DFT results

r2SCAN predicts that Cr₂Pd₉Ag [P4/mmm, No. 123] has a bulk modulus K of 165 GPa.
LDA gives PdGa₂ [Fm-3m, No. 225] a bulk modulus K of 122 GPa.
r2SCAN predicts that Zr₂TiN₂ [C2/m, No. 12] has a bulk modulus K of 203 GPa.
r2SCAN gives Pd₃Pt₃In₂ [Pmmm, No. 47] a bulk modulus K of 188 GPa.
r2SCAN+rVV10 predicts that GaAl3Sb4 [P-43m] has a bulk modulus K of 57 GPa.
r2SCAN predicts that Y2Pt2O7 [Fd-3m] has a bulk modulus K of 212 GPa.
r2SCAN+rVV10 predicts that C₆H₆S₆ [P2₁/c, No. 14] has a bulk modulus K of 14 GPa.
PBEsol predicts that Ce₂FeCo₃P₄ [C222, No. 21] has a bulk modulus K of 131 GPa.
r2SCAN predicts that Sm₃IrIn₅ [P-62m, No. 189] has a bulk modulus K of 69 GPa.
r2SCAN+rVV10 gives ReO₃F [P2/c, No. 13] a bulk modulus K of 21 GPa.
r2SCAN gives RuIr₂Ge₇ [I4/mmm, No. 139] a bulk modulus K of 162 GPa.
LDA gives Hf₄N₅ [I4/m, No. 87] a bulk modulus K of 245 GPa.